Computed values

Q: What does DFT-PBEsol give for tungsten on the tin site (WSn) (site 2 of 2) in Sn2GeSiO8 (Imm2) (1 in 8) (remark: doubtful)?
A: The net spin magnetization integrated over the cell is 0.325 μ_B and the maximum spin magnetic moment on a single atom is 0.139 μ_B.

Q: What does DFT-r2SCAN give for a neutral Cl vacancy in rock-salt NaCl (Fm-3m) (32-atom cell)?
A: The net spin magnetization integrated over the cell is 1 μ_B and the maximum spin magnetic moment on a single atom is 0.011 μ_B.

Q: What does SOGGA11 give for Si substituting for Ge (5-fold site) in Na2Cu3Ge4O12 (P-1) (1 in 8) (remark: not the ground state; doubtful: the run may have ended in a false, metastable or unconverged electronic or spin state)?
A: The net spin magnetization integrated over the cell is 4 μ_B and the maximum spin magnetic moment on a single atom is 0.655 μ_B.

Task: estimate the DFT-r2SCAN result for gold on the gallium site (AuGa) in α-gallia (1 in 16).
Answer: net spin magnetization integrated over the cell 2 μ_B and maximum spin magnetic moment on a single atom 0.905 μ_B

Q: What does SOGGA give for thallium on the cadmium site (TlCd) (next to 4 Se) in Mg2Cd2Se3Te (Cm) (1 in 8) (remark: doubtful: the moment doesn't fit the electron count, so bands are partly filled on this k-mesh)?
A: The net spin magnetization integrated over the cell is 0.832 μ_B and the maximum spin magnetic moment on a single atom is 0.149 μ_B.

Task: estimate the DFT-r2SCAN result for a neutral Al vacancy (site 2 of 3) in Al3B2N5 (R3m) (40-atom cell).
Answer: net spin magnetization integrated over the cell 3 μ_B and maximum spin magnetic moment on a single atom 0.662 μ_B

Task: estimate the TASK result for tantalum on the germanium site (TaGe) in rutile germanium oxide (1 in 8).
Answer: net spin magnetization integrated over the cell 1 μ_B

Q: What does optB88-vdW+U give for zinc on the lead site (ZnPb) in pyrite-type lead(IV) oxide (25% Zn)?
A: The net spin magnetization integrated over the cell is 2.016 μ_B and the maximum spin magnetic moment on a single atom is 0.285 μ_B.

Task: estimate the DFT-HSE06 result for a neutral native scandium interstitial (Sc_i) in cesium scandium uranium selenide CsScUSe5 (Cmcm) (32-atom cell).
Answer: net spin magnetization integrated over the cell 11 μ_B and maximum spin magnetic moment on a single atom 2.723 μ_B

Q: What does DFT-HSE06 give for antimony on the sulfur site (SbS) in UPS (P4/nmm) (25% Sb)?
A: The net spin magnetization integrated over the cell is 8.248 μ_B and the maximum spin magnetic moment on a single atom is 2.119 μ_B.

Task: estimate the AK13 result for zinc on the tungsten site (ZnW) in CaWO4 (calcium tungsten oxide) (C2/c) (1 in 4).
Answer: net spin magnetization integrated over the cell 4 μ_B and maximum spin magnetic moment on a single atom 0.752 μ_B

Q: What does DFT-r2SCAN give for Ti substituting for Ga (site 2 of 4) in CdGa4P4S (Cm) (1 in 12)?
A: The net spin magnetization integrated over the cell is 1 μ_B and the maximum spin magnetic moment on a single atom is 0.742 μ_B.

Q: What does DFT-r2SCAN give for a neutral indium vacancy (VIn) (site 1 of 4) in In4AlP4Sb (Cm) (30-atom cell) (remark: doubtful: the moment doesn't fit the electron count, so bands are partly filled on this k-mesh)?
A: The net spin magnetization integrated over the cell is 1.667 μ_B and the maximum spin magnetic moment on a single atom is 0.313 μ_B.

Task: estimate the DFT-r2SCAN result for a neutral arsenic vacancy (VAs) (site 3 of 4) in InAl5P2As4 (P1) (24-atom cell) (remark: doubtful: the moment doesn't fit the electron count, so bands are partly filled on this k-mesh).
Answer: net spin magnetization integrated over the cell 0.889 μ_B and maximum spin magnetic moment on a single atom 0.101 μ_B

Q: What does r2SCAN+D3(BJ) give for vanadium on the indium site in rock salt indium(III) nitride (1 in 16)?
A: The net spin magnetization integrated over the cell is 1.984 μ_B and the maximum spin magnetic moment on a single atom is 1.831 μ_B.

Task: estimate the DFT-PBEsol result for titanium on the aluminum site (TiAl) in bismuth aluminum oxide BiAlO3 (P4mm) (1 in 8) (remark: doubtful).
Answer: net spin magnetization integrated over the cell 0.407 μ_B and maximum spin magnetic moment on a single atom 0.211 μ_B

Q: What does r2SCAN+rVV10 give for aluminum on the nickel site (AlNi) (site 1 of 3) in magnesium nickel oxide Mg3Ni5O8 (R-3m) (1 in 10) (remark: not the ground state)?
A: The net spin magnetization integrated over the cell is 17 μ_B and the maximum spin magnetic moment on a single atom is 1.658 μ_B.

Task: estimate the DFT-r2SCAN result for cobalt on the copper site (CoCu) (site 2 of 2) in enargite-type copper selenophosphate (1 in 12).
Answer: net spin magnetization integrated over the cell 2 μ_B and maximum spin magnetic moment on a single atom 1.858 μ_B

Q: What does MS2 give for niobium on the silicon site (NbSi) in CdI2-type silicon(IV) sulfide (P-3m1) (11.1% Nb)?
A: The net spin magnetization integrated over the cell is 1 μ_B and the maximum spin magnetic moment on a single atom is 0.553 μ_B.

Q: What does DFT-r2SCAN give for ruthenium on the sulfur site (RuS) (site 8 of 8) in AsS2 (P21) (1 in 16) (remark: doubtful: the moment doesn't fit the electron count, so bands are partly filled on this k-mesh)?
A: The net spin magnetization integrated over the cell is 1.899 μ_B and the maximum spin magnetic moment on a single atom is 0.827 μ_B.

Task: estimate the DFT-PBEsol result for Y substituting for Zr in K2Li2ZrTe4 (C2) (1 in 4) (remark: doubtful).
Answer: net spin magnetization integrated over the cell 0.189 μ_B and maximum spin magnetic moment on a single atom 0.020 μ_B

Q: What does HSE06+D3(BJ) give for a neutral Sn-on-Ti antisite (site 2 of 2) in Ti2Sn3S8Se2 (P3m1) (45-atom cell)?
A: The net spin magnetization integrated over the cell is 0.000 μ_B and the maximum spin magnetic moment on a single atom is 0.000 μ_B.

Task: estimate the DFT-r2SCAN result for antimony on the titanium site (SbTi) in lithium silver titanium sulfide Li2Ag2TiS4 (I-42m) (1 in 4).
Answer: net spin magnetization integrated over the cell 1 μ_B and maximum spin magnetic moment on a single atom 0.150 μ_B

Q: What does DFT-r2SCAN give for copper on the silicon site (CuSi) (site 5 of 8) in 24R-carborundum (12.5% Cu) (remark: doubtful)?
A: The net spin magnetization integrated over the cell is 0.120 μ_B and the maximum spin magnetic moment on a single atom is 0.042 μ_B.